First-principles data

Calculations on AuAlS2 in #49 with r2SCAN+rVV10 yield a C44 of 17.5 GPa, a C55 of 15.1 GPa and a C66 of 18.5 GPa. With r2SCAN, we obtain for SrAu6Si2 in #123 an optical reflectivity R at 450 nm of 53 %, an optical reflectivity R at 550 nm of 58 %, an optical reflectivity R at 633 nm of 60 % and an optical reflectivity R at 650 nm of 61 %. With vdW-DF-C09, we obtain for W3Pt2 in #194 (remark: doubtful: it includes the strain energy of another functional's geometry) a formation energy from the elements of 0.8 eV atom⁻¹. Calculations on Zr2NbGe2 in #127 with r2SCAN yield a mean atomic volume of 18 Å³/atom.